First-principles data

Task: estimate the r2SCAN meta-GGA result for Cu1 Ga3 Sc4 (R-3m).
Answer: Sc 3d partial density of states at the Fermi level per eV per Sc atom 1.02, Cu 3d partial density of states at the Fermi level per eV per Cu atom 0.27, Ga 4s partial density of states at the Fermi level per eV per Ga atom 0.019 and Ga 4p partial density of states at the Fermi level per eV per Ga atom 0.26

Q: What does r2SCAN meta-GGA give for Ag1 Al2 Au2 Cu2 (C2/m)?
A: The Cu 3d partial density of states at the Fermi level per eV per Cu atom is 0.071, the Ag 4d partial density of states at the Fermi level per eV per Ag atom is 0.047, the Au 5d partial density of states at the Fermi level per eV per Au atom is 0.066 and the Al 3p partial density of states at the Fermi level per eV per Al atom is 0.31.

Q: What does r2SCAN meta-GGA give for BaOsH9 (P63/mmc)?
A: The Ba 5d partial density of states at the Fermi level per eV per Ba atom is 0.45, the Os 5d partial density of states at the Fermi level per eV per Os atom is 0.36 and the H 1s partial density of states at the Fermi level per eV per H atom is 0.034.

Q: What does r2SCAN+rVV10 give for Hf1 Na2 Se4 Sn1 (P2/m)?
A: The Hf 5d partial density of states at the Fermi level per eV per Hf atom is 0.20, the Sn 5s partial density of states at the Fermi level per eV per Sn atom is 0.012, the Sn 5p partial density of states at the Fermi level per eV per Sn atom is 0.001 and the Se 4p partial density of states at the Fermi level per eV per Se atom is 0.010.

Q: What does r2SCAN meta-GGA give for B2 Gd3 Ni13 (P6/mmm)?
A: The Gd 5d partial density of states at the Fermi level per eV per Gd atom is 0.28, the Gd 4f partial density of states at the Fermi level per eV per Gd atom is 0.016, the Ni 3d partial density of states at the Fermi level per eV per Ni atom is 0.54 and the B 2p partial density of states at the Fermi level per eV per B atom is 0.19.

Task: estimate the r2SCAN meta-GGA result for Ca3 Mg1 Sr1 (Pm-3m).
Answer: Sr 4d partial density of states at the Fermi level per eV per Sr atom 1.18 and Ca 3d partial density of states at the Fermi level per eV per Ca atom 0.70

Q: What does r2SCAN meta-GGA give for Cu5 La4 Sb8 (P4mm)?
A: The La 5d partial density of states at the Fermi level per eV per La atom is 0.15, the La 4f partial density of states at the Fermi level per eV per La atom is 0.071, the Cu 3d partial density of states at the Fermi level per eV per Cu atom is 0.057, the Sb 5s partial density of states at the Fermi level per eV per Sb atom is 0.025 and the Sb 5p partial density of states at the Fermi level per eV per Sb atom is 0.24.

Task: estimate the r2SCAN meta-GGA result for Au1 Ge1 Sr2 (P4/mmm).
Answer: Sr 4d partial density of states at the Fermi level per eV per Sr atom 0.31, Au 5d partial density of states at the Fermi level per eV per Au atom 0.045, Ge 4s partial density of states at the Fermi level per eV per Ge atom 0.033 and Ge 4p partial density of states at the Fermi level per eV per Ge atom 0.90

Task: estimate the r2SCAN+rVV10 result for La1 Sc1 Te2 (R3m).
Answer: La 5d partial density of states at the Fermi level per eV per La atom 0.50, La 4f partial density of states at the Fermi level per eV per La atom 0.13, Sc 3d partial density of states at the Fermi level per eV per Sc atom 0.89, Te 5s partial density of states at the Fermi level per eV per Te atom 0.004 and Te 5p partial density of states at the Fermi level per eV per Te atom 0.038

Q: What does r2SCAN meta-GGA give for Rh1 S4 Y6 (Cmcm)?
A: The Y 4d partial density of states at the Fermi level per eV per Y atom is 0.59, the Rh 4d partial density of states at the Fermi level per eV per Rh atom is 0.32 and the S 3p partial density of states at the Fermi level per eV per S atom is 0.065.

Q: What does r2SCAN meta-GGA give for Cu4 Pd1 Zn4 (I4/mmm)?
A: The Pd 4d partial density of states at the Fermi level per eV per Pd atom is 0.19, the Cu 3d partial density of states at the Fermi level per eV per Cu atom is 0.093 and the Zn 3d partial density of states at the Fermi level per eV per Zn atom is 0.007.

Q: What does r2SCAN meta-GGA give for ordered PtIn0.5Al0.5 (P63/mmc)?
A: The Pt 5d partial density of states at the Fermi level per eV per Pt atom is 0.17, the In 5s partial density of states at the Fermi level per eV per In atom is 0.042, the In 5p partial density of states at the Fermi level per eV per In atom is 0.24 and the Al 3p partial density of states at the Fermi level per eV per Al atom is 0.22.